DFT results

dicalcium aluminate in Immm, No. 71; MACE-MPA-0 (machine-learned potential); conventional cell volume (Z = 2) 323.2 Å³
Y3ScGeBiSe2 in Pm, No. 6; r2SCAN+SOC; conventional cell volume 203.8 Å³; number of formula units Z 1
Sn3Se2Te in P21/m, No. 11; DFT (r2SCAN); conventional cell volume (12 atoms) 349.9 Å³
HfCo4Ga3 in P4/mmm, No. 123; MS2; conventional cell volume 99.15 Å³; number of formula units Z 1
Al2SnSe in I-42d, No. 122; SevenNet-0 (machine-learned potential); conventional cell volume 419.6 Å³; number of atoms in the cell 16
KNaNbBr6 in P-31c, No. 163; r2SCAN+rVV10; conventional cell volume 595.4 Å³; number of atoms in the cell 18; volume per atom 33.08 Å³
Ca2AgSn in Fm-3m, No. 225; OFR2; conventional cell volume 412.2 Å³; number of formula units Z 4
CeCrB4 in Pbam, No. 55; DFT (r2SCAN); conventional cell volume (Z = 4) 246.2 Å³
TiSn2S4Se2 in Cm, No. 8; DFT (LDA); conventional cell volume 386.9 Å³; number of formula units Z 2
CsK2InBr4 in I4/mmm; PET-MAD-S 1.6+D3(BJ) (machine-learned potential); conventional cell volume (Z = 2) 621.7 Å³
Ca3FeCu2O6 in C2/m, No. 12; PET-OMat-S (machine-learned potential); conventional cell volume (24 atoms) 292.6 Å³
BaSr2Ge3O9 in P4/mmm, No. 123; DFT (r2SCAN); conventional cell volume 170.7 Å³; number of formula units Z 1; volume per atom 11.38 Å³
Li2MnO3 in C2/m, No. 12; PET-OMat-S (machine-learned potential) (remark: not the ground state); conventional cell volume 295.1 Å³; number of formula units Z 4; volume per atom 12.30 Å³
CoMoN2 in P63/mmc; AM05; conventional cell volume (Z = 2) 73.83 Å³; volume per atom 9.229 Å³
ZnSbI in Cmcm, No. 63; DFT (LDA); conventional cell volume (Z = 4) 379.0 Å³; volume per atom 31.58 Å³
GdAg2Zn in C2/c, No. 15; DFT (PBEsol); conventional cell volume 312.9 Å³; number of atoms in the cell 16
Ca4N2ClI in P-6m2, No. 187; DFT (LDA); conventional cell volume 156.4 Å³; number of formula units Z 1
V6NiGe in Pm-3, No. 200; DFT (r2SCAN); conventional cell volume 103.3 Å³; number of formula units Z 1
PNO in Cc; N12; conventional cell volume 154.6 Å³; number of formula units Z 4
Co2Pt3PdNi2 in Pmm2, No. 25; SevenNet-0 (machine-learned potential); conventional cell volume 107.3 Å³; number of formula units Z 1
NaLi2H3 in P-3m1, No. 164; DFT (PBE); conventional cell volume 60.16 Å³; number of atoms in the cell 6
RbCu4Sn2 in R-3m; DFT (r2SCAN); conventional cell volume (hexagonal axes) 454.0 Å³; number of atoms in the cell 21; volume per atom 21.62 Å³
Th2CN in P4/mmm, No. 123; DFT (r2SCAN); conventional cell volume (Z = 1) 73.56 Å³
Cs4Li3MgSbTe3 in C2/m; r2SCAN+rVV10; conventional cell volume 1685 Å³; number of atoms in the cell 48
Ti4C2SbP in P-6m2, No. 187; DFT (r2SCAN); conventional cell volume 109.8 Å³; number of formula units Z 1
Mg5S3SeTe in Imm2, No. 44; r2SCAN+D3(BJ)+SOC; conventional cell volume 498.7 Å³; number of formula units Z 2
Zn2GeSiAs4 in I-4, No. 82; MACE-MPA-0 (machine-learned potential); conventional cell volume 365.7 Å³; number of formula units Z 2; volume per atom 22.86 Å³
CdZn2Se3 in P3m1, No. 156; Stillinger-Weber (force field); conventional cell volume 145.8 Å³; number of atoms in the cell 6; volume per atom 24.30 Å³
SmBi2O4Cl in P4/mmm, No. 123; hybrid DFT (HSE06); conventional cell volume 136.9 Å³; number of formula units Z 1; volume per atom 17.11 Å³
Hf4N3 in R-3m, No. 166; DFT (r2SCAN); conventional cell volume (hexagonal axes, Z = 3) 277.2 Å³
BaSrH3Br in P3m1; DFT (r2SCAN); conventional cell volume 119.9 Å³; number of formula units Z 1
Ba6PbBi2 in I4/mmm, No. 139; DFT (r2SCAN); conventional cell volume 857.7 Å³; number of atoms in the cell 18